Simulation summary

1. anatase titania: DFT-PBE cell volume 140.7 Å³, number of atoms in the cell 12
2. Li5AsH2 (Cmmm, No. 65): r²SCAN+rVV10 volume of the unit cell 187.5 Å³, number of formula units Z 2
3. rocksalt titanium mononitride: DFT-PBE unit cell volume (Z = 4) 76.65 Å³, volume per atom 9.582 Å³
4. La2ScAlO6 (R-3, No. 148): SevenNet-0+D3(BJ) (machine-learned potential) conventional cell volume (hexagonal axes, 30 atoms) 361.1 Å³, volume per atom 12.04 Å³
5. In2B3P4As (R3m): DFT-PBEsol unit-cell volume (hexagonal axes) 501.5 Å³, number of atoms in the cell 30
6. Ca3YIn4 (P4/mmm, No. 123): DFT-r2SCAN cell volume 222.6 Å³, number of formula units Z 1
7. LaGaTe3 (P3m1, No. 156): MACE-MPA-0+D3(BJ) (machine-learned potential) (remark: doubtful: it relaxed to a cell whose proportions differ from the given one's by over 8%) unit-cell volume 170.6 Å³, number of atoms in the cell 5
8. fcc nickel: DFT-PBEsol conventional cell volume (4 atoms) 41.45 Å³